DFT results

We ran PBEsol on TaLaBa2Se6 in R-3 (remark: without LO-TO splitting) and found that its highest zone-center phonon is 248 cm⁻¹.
When CdV2O6 in C2/m is calculated with r2SCAN (remark: without LO-TO splitting), the highest zone-center phonon is 984 cm⁻¹.
We ran SevenNet-l3i5 (machine-learned potential) on Cu8Au in I4/mmm (remark: without LO-TO splitting) and found that its highest zone-center phonon is 233 cm⁻¹.
We ran PBEsol on AlPtSr2 in R3m (uniaxially strained by +2% along [11-20], zero transverse strain) (remark: without LO-TO splitting) and found that its highest zone-center phonon is 292 cm⁻¹.